{"compound": "TiTa", "space_group": "P21/m", "method": "r2SCAN, from the optical spectrum", "plasma frequency of the Drude term [eV]": 3.12}
{"compound": "MoAlB MAB phase", "space_group": "Cmcm", "method": "r2SCAN, from the optical spectrum", "plasma frequency of the Drude term [eV]": 3.13}
{"compound": "GaHf₂", "space_group": "I4/mcm", "method": "r2SCAN, from the optical spectrum", "plasma frequency of the Drude term [eV]": 4.19}